Simulation summary

According to SevenNet-0 (machine-learned potential), Co₂PtMn (Pmmm, #47) (remark: not the ground state; doubtful: it relaxed to a cell whose proportions differ from the given one's by over 8%) has a unit-cell volume (4 atoms) of 48.08 Å³ and a volume per atom of 12.02 Å³. According to PBEsol, ordered Mg₀.₇₅Zn₀.₂₅S (P6̄m2, #187) has a unit cell volume (8 atoms) of 163.1 Å³. According to HSE06, CaFe₂HfO₆ (R3, #146) (remark: not the ground state) has a unit cell volume (hexagonal axes) of 347.9 Å³ and a number of atoms in the cell of 30. According to PBE+U, MnTaF₇ (P2₁/m, #11) has a cell volume (Z = 2) of 248.2 Å³. According to LDA, Zn5STe4 (I-4) has a volume of the conventional unit cell of 496.7 Å³ and a number of formula units Z of 2. According to PBEsol, In₄PbSi (R3m, #160) has a conventional cell volume (hexagonal axes) of 479.6 Å³ and a number of atoms in the cell of 18. At the PBEsol level, Zr₃VC₄ (Pm3̄m, #221) shows a volume of the conventional unit cell (8 atoms) of 94.65 Å³. At the r2SCAN+rVV10 level, Sr₂CaBi₂ (P3̄m1, #164) shows a cell volume (Z = 1) of 190.8 Å³ and a volume per atom of 38.15 Å³. According to HSE06, InGa₃Al₄P₈ (R3m, #160) has a volume of the unit cell (hexagonal axes) of 1012 Å³ and a number of formula units Z of 3. At the MACE-MPA-0 (machine-learned potential) level, Ni₂Pt₂Al₅Si₃ (Fmm2, #42) shows a volume of the unit cell of 748.1 Å³ and a number of atoms in the cell of 48. According to PET-MAD-S 1.6 (machine-learned potential), Au₄In₂Sb (R3̄m, #166) has a volume of the conventional unit cell (hexagonal axes) of 465.2 Å³ and a number of formula units Z of 3. According to r2SCAN, V₁₃Mn₂ (P1̄, #2) has a unit-cell volume of 192.9 Å³ and a number of atoms in the cell of 15. According to r2SCAN, FeZn₃ (R3̄m, #166) has a volume of the unit cell (hexagonal axes, Z = 9) of 472.0 Å³. At the r2SCAN level, Ti₂SnO (P6₃/mmc, #194) shows a cell volume of 117.0 Å³ and a number of atoms in the cell of 8. At the PBEsol level, Ba₂Sr₃Pt (Immm, #71) shows a cell volume of 566.9 Å³ and a number of atoms in the cell of 12. According to EAM (force field), Fe8Co (I4/mmm) has a cell volume V of 209.8 Å³ and a number of atoms in the cell of 18. According to r2SCAN, SrMg4Ge3 (P4/mmm) has a unit cell volume (Z = 1) of 180.0 Å³ and a volume per atom of 22.50 Å³. At the r2SCAN+rVV10 level, Mo4AlGeC2 (P-6m2) shows a volume of the conventional unit cell of 105.5 Å³, a number of atoms in the cell of 8 and a volume per atom of 13.19 Å³. At the PBEsol level, AuCd5 (P21/m) shows a unit-cell volume (Z = 2) of 238.4 Å³. At the LDA level, wurtzite HgS (P63mc) shows a unit cell volume (4 atoms) of 99.19 Å³ and a volume per atom of 24.80 Å³. At the r2SCAN level, YZrPd2 (P4/mmm) shows a unit cell volume (4 atoms) of 80.92 Å³. At the rev-vdW-DF2 level, CuSnO₂ (P4mm, #99) shows a unit-cell volume of 62.06 Å³ and a number of formula units Z of 1. At the r2SCAN level, PbGeCl2F2 (Cm) shows a unit cell volume (12 atoms) of 246.0 Å³. At the PET-MAD-S 1.6 (machine-learned potential) level, B₂NAs (P4̄m2, #115) shows a conventional cell volume of 38.48 Å³ and a number of atoms in the cell of 4. According to PBEsol, AgAu₃Sb (C2/c, #15) has a volume of the unit cell (Z = 4) of 367.2 Å³ and a volume per atom of 18.36 Å³. At the r2SCAN+D3 level, half-Heusler ZrIrSb shows a cell volume V of 250.3 Å³ and a number of atoms in the cell of 12. According to r2SCAN, Hf2Nb3MoN6 (Amm2) has a unit cell volume (24 atoms) of 260.4 Å³ and a volume per atom of 10.85 Å³. At the SevenNet-l3i5 (machine-learned potential) level, Ir₃PtCu₂ (P4mm, #99) shows a unit cell volume (6 atoms) of 84.44 Å³. According to HSE06, zinc-blende AlAs (F4̄3m, #216) has a unit cell volume (Z = 4) of 184.0 Å³. At the r2SCAN level, Sr3SiO (Pnma) shows a cell volume V of 513.2 Å³, a number of atoms in the cell of 20 and a volume per atom of 25.66 Å³. According to PBEsol, GaAlB₂P₄ (Pmm2, #25) has a volume of the conventional unit cell of 127.0 Å³ and a number of atoms in the cell of 8. At the r2SCAN+U+rVV10 level, FeNbO₂F₄ (P2₁/c, #14) shows a unit cell volume of 422.7 Å³, a number of formula units Z of 4 and a volume per atom of 13.21 Å³.